Computed values

- BiIn2RuO8 in Cmmm, No. 65: DFT (r2SCAN) vibrational entropy at 50 K 18 J/(mol K), vibrational entropy at 100 K 64 J/(mol K), vibrational entropy at 200 K 162 J/(mol K), vibrational entropy at 298 K 246 J/(mol K), vibrational entropy at 600 K 427 J/(mol K), vibrational entropy at 1000 K 574 J/(mol K)
- Au3InGa7 in R-3c, No. 167: DFT (r2SCAN) distance to the convex hull 83 meV per atom, cohesive energy per atom 3.07 eV atom⁻¹, density of states at the Fermi energy 0.37 per eV per atom, Sommerfeld parameter γ from the bare DOS at EF 9.7 mJ/(mol K²), mass density 9.57 g/cm^3, formation enthalpy with spin-orbit coupling -0.129 eV atom⁻¹
- Co3NiO8 in R-3m, No. 166, 2D slab, 1 layer: PBEsol+DMFT Sommerfeld coefficient 63.95 mJ/(mol K²)
- Nb6PdSn in Cmmm, No. 65: DFT (r2SCAN) distance to the convex hull 69 meV per atom, cohesive energy per atom 5.88 eV atom⁻¹, density of states at the Fermi energy 0.87 per eV per atom, Sommerfeld parameter γ from the bare DOS at EF 16.40 mJ/(mol K²), mass density 9.08 g/cm^3, formation enthalpy with spin-orbit coupling -0.140 eV atom⁻¹
- Cr3S2 in I4/mmm, No. 139: PBEsol+DMFT Sommerfeld coefficient 24.135 mJ/(mol K²)
- Hf2ZrNi2 in P4/mbm, No. 127: DFT (r2SCAN) distance to the convex hull 66 meV per atom, cohesive energy per atom 5.88 eV atom⁻¹, density of states at the Fermi energy 0.88 per eV per atom, Sommerfeld parameter γ from the bare DOS at EF 10.40 mJ/(mol K²), mass density 10.83 g/cm^3, formation enthalpy with spin-orbit coupling -0.342 eV atom⁻¹
- CaCo3V4O12 in P1, No. 1: r2SCAN+U Cv (T = 50 K) 46 J/(mol K), Cv (T = 100 K) 144 J/(mol K), Cv (T = 200 K) 302 J/(mol K), Cv (T = 298 K) 384 J/(mol K), Cv (T = 600 K) 464 J/(mol K), Cv (T = 1000 K) 486 J/(mol K)
- CoNi12Ga3 in P4/mmm, No. 123: DFT (r2SCAN) distance to the convex hull 3 meV per atom, cohesive energy per atom 4.53 eV atom⁻¹, density of states at the Fermi energy 0.57 per eV per atom, Sommerfeld parameter γ from the bare DOS at EF 21.4 mJ/(mol K²), mass density 9.21 g/cm^3
- Pu2Rh3As in R-3m, No. 166: DFT (r2SCAN) cohesive energy per atom 5.10 eV atom⁻¹, density of states at the Fermi energy 0.86 per eV per atom, Sommerfeld parameter γ from the bare DOS at EF 12.18 mJ/(mol K²), mass density 13.68 g/cm^3, formation enthalpy with spin-orbit coupling -0.837 eV atom⁻¹
- BaMnCoP2, film with its surfaces parallel to the (100) planes, about 8 Å thick, with Ti for the outermost Mn: PBEsol+DMFT Sommerfeld coefficient 27.475 mJ/(mol K²)
- YMgSn2 in P4/mmm, No. 123: DFT (r2SCAN) distance to the convex hull 53 meV per atom, cohesive energy per atom 3.60 eV atom⁻¹, density of states at the Fermi energy 0.48 per eV per atom, Sommerfeld parameter γ from the bare DOS at EF 4.56 mJ/(mol K²), mass density 5.91 g/cm^3, formation enthalpy with spin-orbit coupling -0.509 eV atom⁻¹
- chalcopyrite cadmium silicon arsenide (CdSiAs2), temperature: 300: self-consistent phonons (a learned potential corrected by r2SCAN, on DFT's structure as the potential relaxed it when warm) F_vib(300 K, SCPH, r2SCAN-corrected MLIP) -18.3 meV per atom, SCPH vibrational entropy S_vib at room temperature (r2SCAN-corrected potential) 132.8 J/(mol K), lowest temperature of dynamical stability from SCPH with an r2SCAN-corrected MLIP 0.0 K, σ^A (300 K, SCPH, r2SCAN-corrected MLIP, no zero-point motion) 0.19 [lab value: standard entropy = 150.8 J/(mol K)]
- UFeGa in P-62m, No. 189: DFT (r2SCAN) distance to the convex hull 132 meV per atom, cohesive energy per atom 4.46 eV atom⁻¹, density of states at the Fermi energy 1.17 per eV per atom, Sommerfeld parameter γ from the bare DOS at EF 8.31 mJ/(mol K²), mass density 11.7 g/cm^3, formation enthalpy with spin-orbit coupling -0.160 eV atom⁻¹
- SiCO glass (atomic ratio Si:C:O = 9:84:7, density 2.307 g/cm³): r2SCAN+rVV10 (remark: a learned potential made the glass) S_vib at room temperature 0.879 k_B per atom, zero-point energy 147 meV per atom
- LiNiH3 in R-3m: PBEsol+DMFT Sommerfeld coefficient 1.815 mJ/(mol K²)
- Sr2LaRhO6 in P21/c, No. 14: DFT (r2SCAN) distance to the convex hull 47 meV per atom, cohesive energy per atom 5.45 eV atom⁻¹, density of states at the Fermi energy 0.34 per eV per atom, Sommerfeld parameter γ from the bare DOS at EF 8.1 mJ/(mol K²), mass density 5.83 g/cm^3